At the r2SCAN meta-GGA level, Ag3Fe3Sc2O3F12 [R32, #155] shows a largest atomic magnetic moment of 3.73 μB, a volume magnetization μ_0M of 0.00 T and a FM stabilisation energy against the most favourable competing order of -269 meV per magnetic atom.